Calculated properties

1. Zr₃Sn (#63): r2SCAN (remark: metallic, and in good metals electrons carry most of the heat) Pugh's ductility index (B/G) 2.25, longitudinal sound velocity v_L 4.77 km/s, transverse wave speed c_T 2.52 km/s, v_m 2.82 km/s, Debye temperature 298 K, κ_L,min 0.69 W/m-K
2. K₂CeAg₂Se₄ (#12): r2SCAN+rVV10 Pugh's ductility index (B/G) 1.91, longitudinal sound velocity v_L 3.40 km/s, transverse wave speed c_T 1.89 km/s, v_m 2.10 km/s, Debye temperature 210 K, κ_L,min 0.45 W/m-K